DFT results

Zn2SiO4 phase II, neutral Si vacancy, Si-rich conditions
functional: r²SCAN
ΔM_tot: 0.0 Bohr magnetons

InGaZnO4 [P2/m], Hf on In's site next to interstitial F, an ordered alloy
functional: HSE06
remark: the host may rearrange around Hf_In–F_i(+1); Hf_In–F_i can rearrange into a lower defect
total magnetization for charge state q = +1: 1 Bohr magnetons

Bi2CuF12 [P-1]
functional: HSE06
size of the largest magnetic moment inside any copper atomic sphere: 0.84 Bohr magnetons

MnNbO4 [P2/c]
functional: r2SCAN+U
remark: elastically unstable
elastic modulus c46: 75.2 GPa

NiSi2 contact on AlP(110)
functional: r2SCAN with HSE06 band edges
remark: this method failed a lab check: a barrier's change between two contacts on one III–V crystal; this method failed a lab check: a barrier's change between two nitrides or other such compounds on Si or Ge
ΦBn: 0.71 eV
ΦBp: 1.54 eV

SrRhGa [P4/nmm]
functional: r²SCAN
remark: metallic, and in good metals electrons carry most of the heat
B/G: 1.39
longitudinal speed of sound: 3.64 km/s
shear wave velocity: 2.20 km/s
Debye sound velocity vD: 2.44 km/s
θD: 252 K
glass limit of κ_lat: 0.54 W m⁻¹ K⁻¹

SrW4Ge [Pmma]
functional: r²SCAN
volumetric mass density: 12.24 g/cm3
energy above the lowest-energy combination of other phases: 66 meV/atom
E_coh per atom: 6.43 eV atom⁻¹
DOS at EF: 0.46 per eV per atom

In2SbSe [P4/mmm]
functional: GGA-PBEsol
heat of formation: -0.26 eV atom⁻¹

Y6Pt2N [P21/c]
functional: r²SCAN
closest Y–N contact distance: 2.41 Å
closest Y–Pt contact distance: 2.82 Å

GeTe [Pnma], (101) facet, outermost layer Ge, subsurface Ge
functional: r2SCAN+rVV10
directionally averaged tensile surface stress: 0.7 N/m

TiGe2O6 [C2/c], O vacancy, 8f site, fractional coordinates 0.14, 0.23, 0.24
functional: r2SCAN with HSE06 band edges
zero-phonon line (ZPL) for hole capture at q = -1: 4.24 eV
Franck–Condon relaxation energy on hole trapping by the -1 charge state: 0.73 eV
⟨ħω⟩ (h⁺ capture, initial q = -1): 83 meV
lower bound on the electron–phonon coupling strength (Huang–Rhys S) for hole capture at defect charge -1: 8.7
ΔEb (classical, nonradiative hole capture, q = -1): 4.26 eV
vertical emission energy for radiative hole capture by the -1 state: 3.52 eV

HfAg [P4/nmm]
functional: PBE+D3
lattice parameter a: 3.404 Å
unit-cell parameter c: 6.564 Å

TaN-terminated Ta2N(11−21)–Au(111) interface
functional: r2SCAN+rVV10
separation work: 3.08 J m⁻²
film–substrate separation: 2.26 Å

Mg2Ni3Si Laves phase, (02-21) facet, without spin polarization
functional: r²SCAN
surface formation energy: 1.93 J m⁻²

SnP3O9 [P312]
functional: HSE06
ion-clamped dielectric constant: 2.35
refractive index (RI): 1.53
birefringence δ: 0.053
reflectance R (hν < Eg): 0.044
αel: 15.8 Å³ per formula unit

Co2V2O7 [C2/m]
functional: r2SCAN+U
heat of formation: -1.98 eV atom⁻¹